Computed values

formula & space group & method & remark & total magnetic moment [μB per formula unit] \\
\hline
ZnCo$_4$Si$_3$ & #146 & DFT (r2SCAN) & - & 2.2 \\
Cu3Mg(OH)6Cl2 & P-3m1 & r²SCAN+rVV10 & - & 3.00 \\
MoVS$_3$Se & #156 & r²SCAN+D3(BJ) & - & 0.96 \\
TlMnF6 & R-3 & hybrid DFT (HSE06) & another spin order may be lower & 4.0 \\
Mg$_3$O$_2$ & #139 & DFT (r2SCAN) & - & 0.00 \\
Cu2ZnSnSe2S2 & Fmm2 & r²SCAN+rVV10 & - & 0.00 \\
FeBi$_2$ScO$_6$ & #146 & DFT (r2SCAN) & another spin order may be lower & 5.01 \\
Cr$_2$Sc & #98 & DFT (r2SCAN) & - & 0.00 \\
Ir$_2$RuVO$_8$ & #71 & PBEsol+U & doubtful: the run may have ended in a false, metastable or unconverged electronic or spin state & 0.14 \\
Bi2Mg4O9 & P-3c1 & DFT (r2SCAN) & - & 0.00 \\
Ba$_2$BeP$_2$O$_8$ & #7 & DFT (r2SCAN) & - & 0.00 \\
HgLu$_2$O$_2$Br$_4$ & #12 & DFT (r2SCAN) & - & 0.00 \\
InPt$_3$Mg$_2$ & #123 & r²SCAN+rVV10 & - & 0.00 \\
AlPd$_2$ & #62 & rev-vdW-DF2 & - & 0.00 \\
Al$_2$Co$_3$Ge & #65 & DFT (r2SCAN) & another spin order may be lower & 1.66 \\
EuS & Pm-3m & DFT (r2SCAN) & - & 7.0 \\
Zr3Co4Sn3 & Imm2 & DFT (r2SCAN) & - & 0.00 \\
Co$_4$GeSn & #187 & DFT (PBEsol) & another spin order may be lower & 1.91 \\
MnFePd3Ni3 & Pmmm & DFT (r2SCAN) & another spin order may be lower & 10.35 \\
VTi$_3$Te$_8$ & #166 & DFT (r2SCAN) & - & 1.62 \\
Mn$_2$LaCa$_2$O$_7$ & #107 & r²SCAN+U & the magnetic order is undecided & 7.00 \\
MoLaO$_4$Cl & #7 & DFT (r2SCAN) & - & 0.00 \\
Pt$_3$Ru & #166 & DFT (r2SCAN) & - & 0.00 \\
GdAl22O34 & P-1 & DFT (r2SCAN) & - & 0.00 \\
LuKTe$_2$ & #194 & hybrid DFT (HSE06) & - & 0.00 \\
CoRuMoTi$_3$ & #99 & DFT (PBE) & - & 0.30 \\
Al$_2$V & #139 & DFT (r2SCAN) & not the ground state & 0.95 \\
Co$_6$WTa & #25 & DFT (r2SCAN) & another spin order may be lower & 3.60 \\
CuCdCl$_4$ & #82 & PBE+U & another spin order may be lower & 0.98 \\
Cu$_3$Eu$_3$Sb$_4$ & #220 & PBE+U & - & 0.00 \\
Ca$_3$SiO$_4$Cl$_2$ & #14 & DFT (r2SCAN) & - & 0.00 \\
Co$_4$Rh & #139 & DFT (PBEsol) & another spin order may be lower & 7.11 \\